Calculated properties

Calculations on the O 1s level in pseudowollastonite-type GeO$_3$Sr (reference: IrO2, in space group 136) with DFT (r2SCAN) yield a core-level binding energy referenced to the VBM of 528.42 eV, a ΔBE of -1.58 eV, a ΔBE (initial-state contribution) of -3.76 eV and a final-state relaxation component of ΔBE of 2.18 eV. With hybrid DFT (HSE06), we obtain for stannite Cu$_2$HgSiTe$_4$ (at 3 GPa) an average volume per atom of 26.8 Å³/atom. Calculations on AuPtRuV (space group Pmmm) (-1.5% biaxial strain in the (100) plane) with DFT (r2SCAN) (remark: doubtful) yield a DOS within ~0.2 eV of E$_F$ of 0.760 states/eV per atom, a mean carrier speed at the Fermi energy of 3.293 10⁵ m/s, a near-E$_F$ spin polarization of 73.97 %, a maximum atom-resolved spin moment of 1.691 Bohr magnetons, a total energy per atom referenced to zero strain of 6.273 meV atom⁻¹ and an average of the two in-plane principal stresses (tension taken as positive) of -4.720 GPa. Calculations on GeSiO4 (space group P-421m) (+1.6% biaxial strain in the (100) plane) with DFT (PBEsol) yield a static dielectric constant ε$_0$ of 12.9. With DFT (r2SCAN), we obtain for Ga$_2$Sn$_3$Y$_3$ (space group Cmcm) an electric field gradient V$_{zz}$ at Ga of 4.66 ×10²¹ V/m², a gallium electric field gradient (EFG) asymmetry parameter of 0.88, an abs(C$_Q$) for Ga of 19.3 MHz and a highest nuclear quadrupole resonance frequency of gallium of 10.8 MHz. With HSE06 with spin–orbit coupling, we obtain for holes in AgAl5Se8 (space group P-42m) a maximum power factor divided by relaxation time at room temperature of 18 ×10¹⁰ W/(m K² s), a maximum power factor divided by relaxation time at 600 K of 36 ×10¹⁰ W/(m K² s) and a maximum power factor divided by relaxation time at 900 K of 52 ×10¹⁰ W/(m K² s). Calculations on Ba$_3$In$_2$Sb$_4$ (space group C2/c) with r2SCAN with spin–orbit coupling yield a r2SCAN band gap with spin-orbit coupling of 0.59 eV. With DFT (r2SCAN), we obtain for IrSc$_3$Zn (space group Cmcm) a single-crystal elastic constant C11 of 169 GPa, a single-crystal elastic constant C12 of 67.4 GPa, a single-crystal elastic constant C13 of 59.8 GPa, a single-crystal elastic constant C22 of 120 GPa, a single-crystal elastic constant C23 of 69.0 GPa and a single-crystal elastic constant C33 of 169 GPa. Calculations on a neutral Cu interstitial in LaNbO4 (space group P2/c) (24-atom cell) with AM05 (remark: doubtful: the run may have ended in a false, metastable or unconverged electronic or spin state) yield a net μ$_{spin}$ per cell of 0.000 Bohr magnetons and a maximum atom-resolved spin moment of 0.000 Bohr magnetons. Calculations on BaIn$_2$Mg$_2$Sr$_2$ (space group R$\bar{3}$m) with DFT (r2SCAN) yield a CIELAB lightness L* of 77, an a* coordinate in CIELAB color space of 1, a b* (CIELAB color) of 4 and a CIELAB chroma C* of 4. With r2SCAN+rVV10, we obtain for Pb2GeSSe5 (space group P3m1) a ρ$_{calc}$ of 7.081 g/cm3, a nearest-neighbor distance averaged over all atoms of 2.773 angstrom, an a of 3.945 angstrom, a c-axis length of 15.90 angstrom and an average of the 6 shortest interatomic distances from the Pb site of 2.855 angstrom. With r2SCAN+U, we obtain for NiO$_4$PtZn (space group Imma) a mean on-site interatomic force constant (IFC) for Zn of 152 N/m, a mean on-site interatomic force constant (IFC) for Ni of 231 N/m, a mean on-site interatomic force constant (IFC) for Pt of 704 N/m and a mean on-site interatomic force constant (IFC) for O of 242 N/m. With hybrid DFT (HSE06), we obtain for Ba$_2$Na$_3$NpSe$_6$ (space group C2/m) a calculated band gap of 1.00 eV. Calculations on PdIn (space group Pm-3m) (+3.6% biaxial strain in the (110) plane) with GAM (remark: doubtful) yield a mean carrier speed at the Fermi energy of 9.835 10⁵ m/s. With DD-RSH-CAM, we obtain for Cl on Se's site in BiRuSe (space group P21/c) (remark: further charges may be stable) a transition level ε(+/0) measured from the VBM of 0.59 eV and a transition level ε(+/0) measured down from the CBM of 0.24 eV. Calculations on TbTe (100) on a Te (10$\bar{1}$0) substrate with r2SCAN+rVV10 (remark: this method failed a lab check: work of separation) yield a work per unit area to separate the interface into two free surfaces of 1.58 J/m2. Calculations on K3NaVBr6 (space group R-3m) with r2SCAN+U+rVV10 yield a formation energy relative to the convex hull of 53 meV atom⁻¹ and a ρ$_{calc}$ of 3.10 g/cm3. With DFT (r2SCAN), we obtain for B$_4$Fe (space group Pnnm) an elastic compliance S$_{11}$ at 0 K of 2.74 1/TPa, an elastic compliance S$_{22}$ at 0 K of 1.35 1/TPa, an elastic compliance S$_{33}$ at 0 K of 2.47 1/TPa, an elastic compliance S$_{12}$ at 0 K of -0.30 1/TPa, an elastic compliance S$_{13}$ at 0 K of -0.78 1/TPa and an elastic compliance S$_{23}$ at 0 K of -0.30 1/TPa. Calculations on the (010) surface of K$_2$MoS$_4$ (space group Pnma) with r2SCAN+rVV10 yield a surface energy of 0.25 J/m2. Calculations on BaCuF$_6$Sn (space group C2) with DFT (PBEsol) yield a ΔE$_f$ of -2.45 eV/atom. With DFT (r2SCAN), we obtain for the (101) surface of EuPd$_2$Sb$_2$ (space group P4/nmm) (outermost layer a half layer of Eu, subsurface PdSb) an electron work function of 3.44 eV. Calculations on P-3m1 Ge2As2Te5(0001) on Pnma BaCu2Se2(100), fit 2 with r2SCAN+rVV10 with HSE06 band edges yield a VBO (Ge$_2$As$_2$Te$_5$ − BaCu$_2$Se$_2$) of 0.232 eV and a CBO (Ge$_2$As$_2$Te$_5$ − BaCu$_2$Se$_2$) of -1.01 eV. With DFT (r2SCAN), we obtain for ordered Mo$_{0.5}$W$_{2.5}$Ir$_2$Ni (space group Cm) (+2.4% biaxial strain in the (001) plane) a DOS within ~0.4 eV of E$_F$ of 0.741 states/eV per atom and an average of the two in-plane principal stresses (tension taken as positive) of 9.395 GPa. With hybrid DFT (HSE06), we obtain for an O–Ga defect pair (O$_\text{i}$–Ga$_\text{Si}$) in 4H-CSi (space group P6$_3$mc) a complex binding energy for p-type limit, E$_F$ = E$_v$ (> 0 is attractive) of 1.28 eV, a complex binding energy for E$_F$ = E$_v$ + E$_g$/2 (> 0 is attractive) of -0.25 eV, a complex binding energy for n-type limit, E$_F$ = E$_c$ (> 0 is attractive) of -0.92 eV and a complex binding energy for neutral pair from neutral constituents (> 0 is attractive) of 1.09 eV.